{"compound": "AlMo3N5", "space_group": "C2/m, no. 12", "method": "DFT (r2SCAN)", "unit-cell volume (Z = 8) [Å³]": 725.0}
{"compound": "ZnGeN2", "space_group": "R3m", "method": "revPBE", "unit cell volume (hexagonal axes, 12 atoms) [Å³]": 146.4, "volume per atom [Å³]": 12.20}
{"compound": "ordered ScAs0.5P0.5", "space_group": "P63/mmc, no. 194", "method": "DFT (r2SCAN)", "cell volume V (8 atoms) [Å³]": 159.4}
{"compound": "S3TeZn4", "space_group": "P-43m, no. 215", "method": "DFT (r2SCAN)", "unit cell volume [Å³]": 173.4, "number of formula units Z": 1}
{"compound": "HgSTeZn", "space_group": "R3m, no. 160", "method": "Stillinger-Weber (force field)", "unit cell volume (hexagonal axes) [Å³]": 319.2, "number of formula units Z": 3}
{"compound": "ordered CsNa0.5Li0.5Te0.5Se0.5", "space_group": "I212121, no. 24", "method": "DFT (r2SCAN)", "unit cell volume (24 atoms) [Å³]": 843.8}
{"compound": "AgLa5Rh2", "space_group": "I4/mcm, no. 140", "method": "DFT (r2SCAN)", "volume of the conventional unit cell [Å³]": 913.9, "number of atoms in the cell": 32}
{"compound": "ordered Ta0.5Nb0.5Mo3", "space_group": "Amm2, no. 38", "method": "SOGGA", "unit cell volume (16 atoms) [Å³]": 251.6}
{"compound": "CoMn2Pb", "space_group": "F-43m, no. 216", "method": "rSCAN", "cell volume V [Å³]": 250.0, "number of formula units Z": 4}
{"compound": "AlGa2InP4", "space_group": "Cm, no. 8", "method": "GFN1-xTB (tight binding)", "cell volume V [Å³]": 366.1, "number of formula units Z": 2}
{"compound": "CGe3Ta5", "space_group": "P63/mcm, no. 193", "method": "DFT (r2SCAN)", "unit cell volume [Å³]": 271.8, "number of formula units Z": 2}
{"compound": "GaP", "space_group": "P63/mmc, no. 194", "method": "GFN1-xTB (tight binding)", "remark": "doubtful: it relaxed to a cell whose proportions differ from the given one's by over 8%", "unit-cell volume [Å³]": 122.8, "number of formula units Z": 2}
{"compound": "Ba2GeIn", "space_group": "P21/m, no. 11", "method": "DFT (r2SCAN)", "unit cell volume [Å³]": 299.6, "number of formula units Z": 2}
{"compound": "Sc8O7", "space_group": "R-3m", "method": "DFT (r2SCAN)", "unit cell volume (hexagonal axes, Z = 3) [Å³]": 534.1, "volume per atom [Å³]": 11.87}
{"compound": "MoO4Pb", "space_group": "I41/amd, no. 141", "method": "DFT (PBEsol)", "unit cell volume (24 atoms) [Å³]": 406.2}
{"compound": "Al3Ga2In3N7P", "space_group": "Cm, no. 8", "method": "DFT (PBEsol)", "cell volume (32 atoms) [Å³]": 430.5}